[SevenNet-0 (machine-learned potential)] MoWIn₂O₈ (space group No. 2): volume of the unit cell = 152.7 Å³, number of formula units Z = 1
[PBEsol] Ba3Zn2O5 (space group Immm): unit cell volume (20 atoms) = 332.0 Å³
[r2SCAN] Ba₃GdIrO₆ (space group No. 167): unit-cell volume (hexagonal axes) = 1077 Å³, number of formula units Z = 6, volume per atom = 16.32 Å³
[r2SCAN] Zr₃Nb₂Ge₃B (space group No. 36): cell volume = 627.1 Å³, number of formula units Z = 4
[r²SCAN+U] Y7Mn8TiTe8O48 (space group P-1): cell volume = 884.2 Å³, number of atoms in the cell = 72, volume per atom = 12.28 Å³
[r²SCAN+rVV10] Sn₂RuSe₆ (space group No. 12): unit-cell volume (18 atoms) = 423.0 Å³
[r²SCAN+D4] CuScS₂ (space group No. 156): unit cell volume = 71.60 Å³, number of formula units Z = 1
[r2SCAN] PbGaBr₃ (space group No. 161): conventional cell volume (hexagonal axes, Z = 6) = 1099 Å³, volume per atom = 36.62 Å³
[r2SCAN] LiCrGe2O6 (space group C2/c): conventional cell volume (Z = 4) = 445.3 Å³
[HSE06] RuOs₃B₄ (space group No. 187): unit-cell volume (Z = 1) = 80.80 Å³
[PBEsol] La₂ScAlO₆ (space group No. 87): volume of the unit cell = 237.0 Å³, number of formula units Z = 2
[r²SCAN+rVV10] wurtzite mercury sulfide: volume of the unit cell = 102.5 Å³, number of atoms in the cell = 4
[r2SCAN] Al3Tl2P3S3 (space group Pm): cell volume V = 261.4 Å³, number of formula units Z = 1, volume per atom = 23.76 Å³
[PBE] GaGe₃ (space group No. 225): cell volume = 308.0 Å³, number of atoms in the cell = 16, volume per atom = 19.25 Å³
[PBEsol] Cd₅ZnP₂BiAs (space group No. 38): unit cell volume = 492.3 Å³, number of atoms in the cell = 20
[r2SCAN] Ca₂Pt₄AlSn₃ (space group No. 115): cell volume = 213.6 Å³, number of atoms in the cell = 10, volume per atom = 21.36 Å³
[PBEsol] Li₂Sc₂Zr₅N₈ (space group No. 156): volume of the unit cell (17 atoms) = 188.9 Å³, volume per atom = 11.11 Å³
[r²SCAN+rVV10] C₈H₈Cl₂CoN₄ (space group No. 98): volume of the conventional unit cell (Z = 4) = 1047 Å³
[r2SCAN] CsBrF (space group I4/mmm): volume of the unit cell = 372.8 Å³, number of atoms in the cell = 12
[PET-OMat-S (machine-learned potential)] HgSnN₂ (space group No. 156): volume of the conventional unit cell (Z = 1) = 67.85 Å³
[PBEsol] ordered Mg₀.₂₅Hg₀.₇₅S (space group No. 12): unit cell volume = 331.0 Å³, number of atoms in the cell = 16
[PET-MAD-S 1.6 (machine-learned potential)] w-boron nitride (space group No. 186): volume of the conventional unit cell = 23.56 Å³, number of formula units Z = 2
[PET-OMat-S (machine-learned potential)] Ga₃As₂Sb (space group No. 119): unit cell volume (12 atoms) = 310.0 Å³
[r2SCAN] C54 titanium digermanide (space group No. 70): volume of the conventional unit cell = 379.5 Å³, number of formula units Z = 8, volume per atom = 15.81 Å³
[r²SCAN+rVV10] CsCuHfSe₃ (space group No. 62): unit cell volume = 648.5 Å³, number of atoms in the cell = 24
[vdW-DF2] HgPbF6 (space group R-3): unit cell volume (hexagonal axes, 24 atoms) = 406.1 Å³, volume per atom = 16.92 Å³
[r2SCAN] MgO (space group P63/mmc): cell volume V (24 atoms) = 223.7 Å³, volume per atom = 9.320 Å³
[LDA] HfZrNi4Si4 (space group Cmmm): cell volume V (20 atoms) = 260.5 Å³
[HSE06] lead zirconate (space group No. 38): cell volume = 146.0 Å³, number of atoms in the cell = 10
[PET-OMat-S (machine-learned potential)] Ta3Os (space group P4/mmm): unit cell volume (Z = 1) = 68.75 Å³
[PBEsol] V₄Pd (space group No. 69): unit cell volume (Z = 4) = 265.5 Å³
[PBEsol] PtSnO2 (space group R-3m): volume of the unit cell (hexagonal axes) = 174.2 Å³, number of atoms in the cell = 12